First-principles data

GGA-PBEsol gives MgNbPt2 intermetallic (P4/mmm) an atomic volume of 16 Å^3/atom.

r2SCAN meta-GGA gives Na2LaO6I (R-3) an atomic volume of 14 Å^3/atom.